Q: What does MACE-MPA-0 (machine-learned potential) give for InGa5Sc2N8 (No. 111)?
A: The unit cell volume (16 atoms) is 206.1 Å³ and the volume per atom is 12.88 Å³.

Q: What does r2SCAN meta-GGA give for Zn8Ga (No. 166)?
A: The volume of the unit cell (hexagonal axes, Z = 3) is 398.0 Å³.

Q: What does DFT-LDA give for ZrGe2SiSe8 (No. 12)?
A: The unit cell volume (24 atoms) is 526.3 Å³.

Task: estimate the DFT (PBEsol) result for PtTe2 (Pnma).
Answer: volume of the conventional unit cell (Z = 4) 294.6 Å³

Q: What does r2SCAN meta-GGA give for HfRu2Si2 (No. 139)?
A: The volume of the unit cell is 153.3 Å³, the number of atoms in the cell is 10 and the volume per atom is 15.33 Å³.

Q: What does DFT (PBEsol) give for La3YO6 (No. 8)?
A: The conventional cell volume (20 atoms) is 305.5 Å³.

Task: estimate the DFT (PBEsol) result for NaNS3 (R-3c).
Answer: conventional cell volume (hexagonal axes) 549.2 Å³ and number of atoms in the cell 30

Q: What does DFT (PBE) give for SrAuGa2Si (No. 107)?
A: The cell volume (Z = 2) is 211.7 Å³ and the volume per atom is 21.17 Å³.

Task: estimate the B3PW91 result for In2B2AsP3 (No. 6).
Answer: unit cell volume (8 atoms) 146.7 Å³

Task: estimate the r2SCAN meta-GGA result for SrLaZnRuO6 (No. 7).
Answer: cell volume V (20 atoms) 247.6 Å³

Task: estimate the r2SCAN meta-GGA result for Mg3Cu4In (No. 139).
Answer: cell volume V 246.1 Å³, number of formula units Z 2 and volume per atom 15.38 Å³

Q: What does DFT (PBEsol) give for ScAg2 (No. 139)?
A: The unit cell volume (6 atoms) is 108.0 Å³ and the volume per atom is 18.00 Å³.

Q: What does DFT (PBE) give for SrBaHf2O6 (P4/mmm)?
A: The unit cell volume is 144.6 Å³, the number of formula units Z is 1 and the volume per atom is 14.46 Å³.

Task: estimate the r2SCAN meta-GGA result for Lu16Zr15O51(PO4)N (No. 6).
Answer: unit cell volume 1370 Å³ and number of formula units Z 1

Q: What does r2SCAN meta-GGA give for Mn2CoSn (Imm2)?
A: The unit cell volume is 120.6 Å³ and the number of formula units Z is 2.

Task: estimate the DFT (PBEsol) result for InAlN2 (No. 156).
Answer: unit-cell volume 103.3 Å³ and number of formula units Z 2

Task: estimate the r²SCAN+U result for cobalt(II) fluoride (No. 136).
Answer: unit cell volume 70.14 Å³, number of formula units Z 2 and volume per atom 11.69 Å³

Q: What does r²SCAN+rVV10 give for VRuCoPt (No. 2)?
A: The volume of the unit cell is 50.92 Å³, the number of atoms in the cell is 4 and the volume per atom is 12.73 Å³.

Q: What does HSE06 hybrid DFT give for MnCoPd2Ni2 (No. 10) (remark: doubtful)?
A: The cell volume (Z = 1) is 81.81 Å³.

Q: What does DFT (PBEsol) give for Mn6FeGaO2 (No. 225) (remark: doubtful: the run may have ended in a false, metastable or unconverged electronic or spin state)?
A: The unit cell volume is 452.9 Å³ and the number of atoms in the cell is 40.

Task: estimate the r²SCANh result for Sm3SbO7 (No. 38).
Answer: unit cell volume (44 atoms) 608.5 Å³ and volume per atom 13.83 Å³

Q: What does DFT (PBE) give for La2Fe (P42/mnm)?
A: The volume of the conventional unit cell (Z = 2) is 177.1 Å³ and the volume per atom is 29.51 Å³.

Q: What does r2SCAN meta-GGA give for Ti2Ni4Ga3 (No. 12)?
A: The volume of the unit cell is 234.4 Å³, the number of atoms in the cell is 18 and the volume per atom is 13.02 Å³.

Q: What does PET-OMat-S (machine-learned potential) give for Ge3Si5C4 (P3m1)?
A: The unit cell volume is 171.6 Å³, the number of formula units Z is 1 and the volume per atom is 14.30 Å³.

Task: estimate the rev-vdW-DF2 result for B4N2PAs (No. 25).
Answer: unit cell volume 101.9 Å³ and number of formula units Z 1

Task: estimate the MACE-MPA-0 (machine-learned potential) result for MnRh2Pb4 (P4/mmm) (remark: not the ground state).
Answer: volume of the conventional unit cell 156.8 Å³ and number of formula units Z 1

Q: What does r²SCAN+U give for Ba2Co(BO3)2 (No. 12)?
A: The unit cell volume is 276.8 Å³ and the number of atoms in the cell is 22.

Q: What does r2SCAN meta-GGA give for MgZr2Rh4Zn (No. 166)?
A: The cell volume (hexagonal axes) is 377.3 Å³, the number of atoms in the cell is 24 and the volume per atom is 15.72 Å³.

Task: estimate the r²SCAN+rVV10 result for Bi2CdSe4 (No. 12).
Answer: conventional cell volume (28 atoms) 768.9 Å³

Q: What does r2SCAN meta-GGA give for Na2Ru3Rh3B4 (No. 191)?
A: The volume of the unit cell (12 atoms) is 154.9 Å³.

Q: What does DFT (PBEsol) give for MnCuPt8Pd6 (No. 65)?
A: The cell volume is 463.0 Å³ and the number of atoms in the cell is 32.

Q: What does PET-MAD-S 1.6 (machine-learned potential) give for dinickel boride (No. 140)?
A: The unit cell volume is 102.7 Å³ and the number of atoms in the cell is 12.